DFT results

Compound; Space group; System; Theory; Remark; Result
Ba3Zn3Bi; P63/m; -; r2SCAN meta-GGA; -; "field gradient Vzz (Ba) 12.6 ×10²¹ V/m²; field gradient's asymmetry (Ba) 0.79; quadrupole coupling size (Ba) 71.9 MHz; highest NQR line (Ba) 39.5 MHz; field gradient Vzz (Bi) -39.3 ×10²¹ V/m²; field gradient's asymmetry (Bi) 0.00"
KPuSe2; R-3m, No. 166; -; r²SCAN+rVV10; -; electron mass (in the ab plane) 7.2 m_e
Sc2S; Pnma, No. 62; -; r2SCAN meta-GGA; -; "shear modulus 57 GPa; Young's modulus 140 GPa"
Sc4AsSe4; I4/m, No. 87; -; r2SCAN meta-GGA; -; "mean Bader charge (Sc) 1.71 e; mean Bader charge (As) -1.48 e; mean Bader charge (Se) -1.34 e"
MgNiPdF6; P42nm, No. 102; at T = 300 K; r²SCAN+U; -; "frequency below which heat is carried (50%) 70 cm-1; frequency below which heat is carried (90%) 167 cm-1"
LuBi2O4Br; P4/mmm, No. 123; at T = 600 K; r2SCAN meta-GGA; -; "frequency below which heat is carried (50%) 58 cm-1; frequency below which heat is carried (90%) 324 cm-1"
Ba2ZnMoO6; Fm-3m; electrons; r²SCAN + SOC; -; "Seebeck coefficient at 300 K (doping 1e+18 per cm³) -654 μV/K; Seebeck coefficient at 300 K (doping 1e+19 per cm³) -456 μV/K; Seebeck coefficient at 300 K (doping 1e+20 per cm³) -262 μV/K; Seebeck coefficient at 300 K (doping 1e+21 per cm³) -100 μV/K"
Pb4BiSbBr2; P-1, No. 2; -; r2SCAN meta-GGA; -; volume 34.2 Å³/atom
BaAg2GaF8; P-1; -; r2SCAN meta-GGA; -; volume 15.0 Å³/atom
NbVC; P4/nmm, No. 129; -; r2SCAN meta-GGA; -; phonon-limited resistivity at 300 K 14.0 μΩ cm
FrY3F10; Fm-3m, No. 225; -; r2SCAN meta-GGA; without LO-TO splitting; top optical phonon 471 cm-1
Sb8Se9S3; P-1, No. 2; -; r²SCAN+rVV10; -; "rms displacement along one axis at 298 K (Sb) 0.134 Å; rms displacement along one axis at 298 K (Se) 0.120 Å; rms displacement along one axis at 298 K (S) 0.127 Å"